Calculated properties

B2 MgTl
functional: PET-OMAD-S (machine-learned potential)
unit cell volume: 47.06 Å³
number of atoms in the cell: 2

AgMo3 (space group Pm-3m)
functional: TPSS
unit cell volume: 62.85 Å³
number of atoms in the cell: 4
volume per atom: 15.71 Å³

rutile vanadium(IV) oxide
functional: PET-OMAD-S (machine-learned potential)
unit cell volume (6 atoms): 57.01 Å³

La3Sn (space group Pm-3m)
functional: r²SCAN
unit cell volume: 128.6 Å³
number of atoms in the cell: 4

InGaAl₂Se₆ (space group R3)
functional: MACE-MPA-0 (machine-learned potential)
unit cell volume (hexagonal axes): 673.9 Å³
number of formula units Z: 3

Cu₄HfTe₄ (space group I-42m)
functional: HSEsol
unit cell volume (Z = 2): 436.3 Å³

Ag6CS (space group P-6m2)
functional: PET-OMAD-S (machine-learned potential)
unit cell volume (Z = 1): 130.0 Å³
volume per atom: 16.25 Å³

SrAuP (space group P2₁3)
functional: PET-OMAD-S (machine-learned potential)
unit cell volume: 280.8 Å³
number of formula units Z: 4

Hg5SSe2Te2 (space group R3m)
functional: Stillinger-Weber (force field)
unit cell volume (hexagonal axes, 30 atoms): 886.6 Å³

BaAu₃Si (space group I4mm)
functional: GGA-PBEsol
unit cell volume (10 atoms): 218.5 Å³

NaZnAs (space group P-6m2)
functional: PET-MAD-S 1.6 (machine-learned potential)
unit cell volume: 67.36 Å³
number of formula units Z: 1

Co₃Al₄ (space group C2/m)
functional: GGA-PBEsol
unit cell volume (Z = 2): 192.9 Å³
volume per atom: 13.78 Å³

MnAu2 (space group I4/mmm)
functional: LDA
unit cell volume: 92.97 Å³
number of formula units Z: 2

RbHCl₂ (space group I4/mcm)
functional: r2SCAN+rVV10
unit cell volume: 404.3 Å³
number of atoms in the cell: 16
volume per atom: 25.27 Å³

In₃GaAs₃Sb (space group Amm2)
functional: r2SCAN+D3(BJ)-ATM
unit cell volume (16 atoms): 453.7 Å³

W₂Nb₃ (space group Fmmm)
functional: MACE-MPA-0 (machine-learned potential)
unit cell volume (Z = 4): 346.9 Å³
volume per atom: 17.34 Å³

CdHgZn₄Te₆ (space group P3m1)
functional: r²SCAN
unit cell volume: 369.8 Å³
number of formula units Z: 1

MgHfPt₄Zn₂ (space group P4/mmm)
functional: r²SCAN
unit cell volume (8 atoms): 124.5 Å³

Ag₄Zn₂Si₂Se₃S₅ (space group P1)
functional: GGA-PBEsol
unit cell volume: 342.2 Å³
number of formula units Z: 1

CoMnO3 (space group R-3)
functional: r²SCAN
unit cell volume (hexagonal axes): 284.1 Å³
number of formula units Z: 6
volume per atom: 9.470 Å³

B20 PtAl
functional: EAM (force field)
unit cell volume (Z = 4): 122.5 Å³

CdHg₃Zn₃Se₇ (space group R3m)
functional: PET-MAD-S 1.6 (machine-learned potential)
unit cell volume (hexagonal axes): 1112 Å³
number of formula units Z: 3

Ho3Pt (space group Pnma)
functional: r²SCAN
unit cell volume: 428.3 Å³
number of atoms in the cell: 16

GeSi4C5 (space group P3m1)
functional: r²SCAN
unit cell volume: 106.4 Å³
number of formula units Z: 1